DFT results

Q: What does vdW-DF-cx give for Ti2ZnN MAX phase?
A: The density of states within about 0.2 eV of the Fermi energy is 0.552 states/eV per atom.

Task: estimate the LDA result for a (10-10)-oriented ScAgSn surface (space group No. 186) (thickness t = 3.9 Å).
Answer: density of states within about 0.2 eV of the Fermi energy 1.256 states/eV per atom

Q: What does GGA-PBEsol give for ScFeBC (space group P4/nmm)?
A: The density of states within about 0.2 eV of the Fermi energy is 0.400 states/eV per atom, the near-EF spin polarization is -22.88 %, the maximum local spin moment is 1.714 Bohr magnetons, the MAE (positive for easy axis) is 0.032 meV/atom, the volumetric magnetocrystalline anisotropy Kmc (positive for easy axis, negative for easy plane) is 0.487 MJ/m³ and the orbital magnetic moment μL of the most magnetic species is 0.045 Bohr magnetons.

Q: What does LDA give for Ti3MoRu3Co (space group No. 99)?
A: The density of states within about 0.2 eV of the Fermi energy is 0.710 states/eV per atom, the near-EF spin polarization is -13.39 % and the maximum local spin moment is 0.626 Bohr magnetons.

Task: estimate the rVV10 result for Hf3Te2 (space group No. 139) (+1.5% strain applied along the [100] axis).
Answer: density of states within about 0.2 eV of the Fermi energy 0.528 states/eV per atom, total energy per atom referenced to zero strain 1.327 meV/atom and uniaxial stress (tension positive) 1.293 GPa

Q: What does GGA-PBEsol give for SnSeTe (space group I212121) (on the lattice of GeSeTe) (remark: doubtful: it relaxed to a cell whose proportions differ from the given one's by over 8%)?
A: The density of states within about 0.2 eV of the Fermi energy is 0.127 states/eV per atom.

Task: estimate the HSE03 result for the (11-20) surface of Hf3RhS6 (space group R-3) (6.1 Å film).
Answer: density of states within about 0.2 eV of the Fermi energy 0.313 states/eV per atom

Q: What does HSE give for Sc4SnSe3 (space group No. 65)?
A: The density of states within about 0.2 eV of the Fermi energy is 0.307 states/eV per atom.

Q: What does r²SCAN give for a (110)-oriented Y2ZnIn surface (space group No. 123) (thickness t = 12.7 Å)?
A: The density of states within about 0.2 eV of the Fermi energy is 0.902 states/eV per atom.

Task: estimate the PBEsol+D3 result for GaO (space group No. 186).
Answer: density of states within about 0.2 eV of the Fermi energy 0.351 states/eV per atom, mean carrier speed at the Fermi energy 5.491 10⁵ m/s and ΔE (vs. Immm phase) 494.2 meV/atom

Task: estimate the GGA-PBEsol result for La2NiAg (space group No. 123).
Answer: density of states within about 0.2 eV of the Fermi energy 1.094 states/eV per atom, mean carrier speed at the Fermi energy 3.622 10⁵ m/s, G_VRH 12.35 GPa, aggregate Young's modulus Y (VRH) 34.76 GPa, stiffness matrix element C11 86.28 GPa and stiffness matrix element C12 53.01 GPa

Q: What does PBEsol+SOC give for CaMgPd6 (space group No. 123)?
A: The density of states within about 0.2 eV of the Fermi energy is 0.928 states/eV per atom.

Q: What does LDA give for TiPt3 (space group No. 139)?
A: The density of states within about 0.2 eV of the Fermi energy is 0.595 states/eV per atom and the mean carrier speed at the Fermi energy is 3.330 10⁵ m/s.

Task: estimate the GGA-PBEsol result for PdNi2Ag2In (space group No. 156) (using the PdNi2Cu2In cell parameters).
Answer: density of states within about 0.2 eV of the Fermi energy 0.519 states/eV per atom

Task: estimate the r²SCAN result for CV2 (space group P-3m1) (+2.4% uniaxial strain along [0001]).
Answer: density of states within about 0.2 eV of the Fermi energy 0.390 states/eV per atom, mean carrier speed at the Fermi energy 2.358 10⁵ m/s, total energy per atom referenced to zero strain 8.230 meV/atom and uniaxial stress (tension positive) 10.01 GPa

Q: What does r²SCAN give for ReNi5 (space group P-62m)?
A: The density of states within about 0.2 eV of the Fermi energy is 1.249 states/eV per atom.

Q: What does GGA-PBEsol give for Ti6GeSb (space group No. 200)?
A: The density of states within about 0.2 eV of the Fermi energy is 1.537 states/eV per atom, the G_VRH is 47.03 GPa, the aggregate Young's modulus Y (VRH) is 126.0 GPa, the stiffness matrix element C11 is 232.5 GPa, the stiffness matrix element C12 is 80.58 GPa and the stiffness matrix element C44 is 33.77 GPa.

Task: estimate the r2SCAN+rVV10 result for WRh2 (space group No. 139).
Answer: density of states within about 0.2 eV of the Fermi energy 0.656 states/eV per atom and mean carrier speed at the Fermi energy 5.974 10⁵ m/s

Q: What does rev-vdW-DF2 give for ZrTiTe4 (space group No. 10) (remark: doubtful: the average over energy may be far from the value at the Fermi level itself, and can even change the other way)?
A: The density of states within about 0.2 eV of the Fermi energy is 0.369 states/eV per atom.

Q: What does GGA-PBEsol give for Rh2Cu7 (space group No. 69) (using the Rh2Pt7 cell parameters)?
A: The density of states within about 0.2 eV of the Fermi energy is 0.900 states/eV per atom.

Q: What does TM give for NiSn (space group No. 191)?
A: The density of states within about 0.2 eV of the Fermi energy is 0.606 states/eV per atom.

Q: What does r²SCAN give for ZrGaTl2 (space group No. 139)?
A: The density of states within about 0.2 eV of the Fermi energy is 0.301 states/eV per atom and the mean carrier speed at the Fermi energy is 7.706 10⁵ m/s.

Task: estimate the optB88-vdW result for ReSSe (space group No. 8).
Answer: density of states within about 0.2 eV of the Fermi energy 0.264 states/eV per atom

Q: What does MS2 give for TiNb9 (space group P4/mmm)?
A: The density of states within about 0.2 eV of the Fermi energy is 1.637 states/eV per atom.